DFT results

Task: estimate the r2SCAN+U+rVV10 result for KTi2Br8 [No. 2].
Answer: DOS effective mass m_d* of the conduction band 7.1 m0, CB effective density of states at room temperature 4.7e+20 cm^-3, energy separation to the next conduction band of the same spin 0.00 eV, effective mass of holes 17 m0, hole DOS effective mass 7.7 m0 and effective density of states at the valence band edge at room temperature 5.3e+20 cm^-3

Q: What does PBEsol give for Mg replacing In (8-fold site) in La3Zn8In3 [No. 12] (1 out of 6)?
A: The ΔE_sub is 0.2 eV.

Task: estimate the r2SCAN+rVV10 with HSE06 band edges result for RbO(001) (Immm) covered by ErSb(100) (Fm-3m) (remark: this method failed a lab check: a barrier's change between two metals on one substrate; 4f levels left out).
Answer: n-type Schottky barrier 2.66 eV and p-type Schottky barrier 0.84 eV

Q: What does r2SCAN give for GaP3O9 (gallium metaphosphate) [No. 14]?
A: The electron Fröhlich coupling constant is 2.32, the e⁻ polaron binding energy is 186 meV, the electron polaron effective mass is 0.88 m0 and the effective LO phonon energy ħω_LO is 78 meV.